With DFT (PBEsol), we obtain for half-Heusler TiNiSi (remark: doubtful) a static dielectric constant of 27.5. Calculations on GaSb doped with beryllium (10^17.3 cm⁻³) and boron (10^19.2 cm⁻³) and annealed at 700 °C following growth at 700 °C in 10^−1 bar of hydrogen with anion share 0.5 with VASP (PBEsol with hybrid band edges) (remark: in holes, at the solubility limit) yield a log10 of the doping limit per cm³ of 19.34. Calculations on Fe₂UO₆ (P3̄1m) with r²SCAN+U yield a density of 7.12 g/cm³ and an energy above competing phases of 31 meV/atom. With r2SCAN meta-GGA, we obtain for U₂IrC₂ (I4/mmm) a density of 15.05 g/cm³, an energy above competing phases of -32 meV/atom, a cohesive energy of 7.12 eV/atom and a states at Fermi level of 0.67 per eV per atom. With DFT (PBEsol), we obtain for ScCuSn (F4̄3m) an elastic constant C44 of 59.49 GPa, a Poisson's ratio (Hill average) of 0.246, a longitudinal speed of sound in a polycrystal of 5.156 km/s, a transverse speed of sound in a polycrystal of 2.994 km/s and an elastic Debye temperature of 368.1 K. Calculations on Ti₃FeBe₃Si₂ (P6̄2m) (spin polarization neglected) with r2SCAN meta-GGA yield a density of 4.22 g/cm³, a cohesive energy of 4.78 eV/atom and a states at Fermi level of 0.465 per eV per atom. Calculations on Pd₅HgSe (P4/mmm) (wavelength: 633, thickness: 10) with DFT (PBEsol) yield a mean absorption of a small sphere in water from 700 to 1350 nm of 3.6 μm² per μm³ and a mean ε2 of the transitions between bands from 800 to 2500 nm of 55.6. Calculations on Zn4Te3S (Cm) with PET-OMat-S+D3(BJ) (machine-learned potential) yield a lowest optical phonon at the zone centre (negative if imaginary) of 32.15 cm⁻¹.